Simulation summary

| crystal | symmetry | method | result |
|---|---|---|---|
| InS3Sc | I41/amd, #141 | r2SCAN | net magnetisation per formula unit 0.00 Bohr magnetons |
| B2CuO4 | P42/mnm, #136 | r²SCAN+U | total magnetic moment per formula unit 0.00 μB |